Computed values

LDA run on Hf2GeSiO8 (I-4) finished: unit-cell volume = 234.2 Å³, number of atoms in the cell = 24, volume per atom = 9.757 Å³
r²SCAN run on monoclinic Ag2FeO3 (#5) finished: unit-cell volume = 306.7 Å³, number of atoms in the cell = 24
r²SCAN run on triclinic K5Ag3F12 (#2) finished: unit-cell volume = 337.2 Å³, number of atoms in the cell = 20
SevenNet-0 (machine-learned potential) run on alamosite (lead metasilicate) finished: unit-cell volume = 943.0 Å³, number of atoms in the cell = 60
r²SCAN run on Mg2Zn4S2TeSe3 (C2) finished: unit-cell volume (Z = 2) = 568.1 Å³
vdW-DF-cx run on tetragonal WRuCu (#107) finished: unit-cell volume (Z = 2) = 82.26 Å³, volume per atom = 13.71 Å³
GGA-PBEsol run on Rh7Ni (Immm) finished: unit-cell volume (16 atoms) = 211.5 Å³
r2SCAN+D4 run on tetragonal Hg2CdZnTe4 (#82) finished: unit-cell volume (16 atoms) = 529.4 Å³, volume per atom = 33.09 Å³
mBEEF run on Zn3CuO4 (P-43m) finished: unit-cell volume = 95.73 Å³, number of atoms in the cell = 8, volume per atom = 11.97 Å³
SCAN run on monoclinic NaLiNb2N4 (#10) finished: unit-cell volume (8 atoms) = 89.64 Å³, volume per atom = 11.21 Å³
GFN1-xTB (tight binding) run on cubic Ga4PN3 (#215) finished: unit-cell volume (8 atoms) = 121.8 Å³
r²SCAN run on tetragonal Ni5Zn2Sb (#139) finished: unit-cell volume = 193.3 Å³, number of formula units Z = 2
GGA-PBEsol run on YSi2 (P6/mmm) finished: unit-cell volume (Z = 1) = 55.79 Å³
HSE run on Rb2TlLu2F9 (P-3m1) finished: unit-cell volume = 247.8 Å³, number of formula units Z = 1, volume per atom = 17.70 Å³
r²SCAN run on cubic LiScNiPb (#216) finished: unit-cell volume = 260.0 Å³, number of atoms in the cell = 16
r²SCAN run on orthorhombic Li3Mn2N2 (#51) finished: unit-cell volume (14 atoms) = 169.5 Å³
r2SCAN+rVV10 run on Ag2Al2Te3S (C2) finished: unit-cell volume = 441.9 Å³, number of atoms in the cell = 16, volume per atom = 27.62 Å³
r2SCAN+SOC run on W3Ta3PtAg (Pmmm) finished: unit-cell volume = 132.8 Å³, number of formula units Z = 1
HSE06+D3 run on Y6C3Br4Cl2 (P-1) finished: unit-cell volume = 351.4 Å³, number of formula units Z = 1
PET-OMat-S (machine-learned potential) run on orthorhombic TiMo2CrB4 (#38) finished: unit-cell volume (Z = 2) = 158.3 Å³, volume per atom = 9.893 Å³
PET-OMat-S (machine-learned potential) run on orthorhombic In3Al2P4Sb (#44) finished: unit-cell volume = 515.0 Å³, number of formula units Z = 2
r²SCAN run on monoclinic lithium metavanadate (#15) finished: unit-cell volume = 514.4 Å³, number of formula units Z = 8
GGA-PBEsol run on orthorhombic KVCl6 (#44) finished: unit-cell volume = 439.2 Å³, number of formula units Z = 2, volume per atom = 27.45 Å³
GGA-PBEsol run on FeCo7 (Im-3m) finished: unit-cell volume = 170.6 Å³, number of formula units Z = 2
r²SCAN run on trigonal La7CoN2 (#164) finished: unit-cell volume = 572.2 Å³, number of atoms in the cell = 20
MACE-MPA-0 (machine-learned potential) run on monoclinic Pb2SnZnSe4 (#6) finished: unit-cell volume (Z = 1) = 262.5 Å³
GGA-PBE run on tetragonal RbAgTe (#129) finished: unit-cell volume (Z = 2) = 203.0 Å³, volume per atom = 33.84 Å³
HSEsol run on triclinic PbFe2O4 (#1) finished: unit-cell volume = 114.7 Å³, number of formula units Z = 1
GGA-PBE run on orthorhombic Li3Ag3Sn2 (#25) finished: unit-cell volume (Z = 1) = 147.2 Å³
r²SCAN run on LiAl2VN4 (I-42m) finished: unit-cell volume = 169.9 Å³, number of atoms in the cell = 16, volume per atom = 10.62 Å³
HSE run on cubic Na7LiCa8As8 (#216) finished: unit-cell volume = 2625 Å³, number of atoms in the cell = 96
r²SCAN run on TaNb3N4 (Cm) finished: unit-cell volume (16 atoms) = 173.6 Å³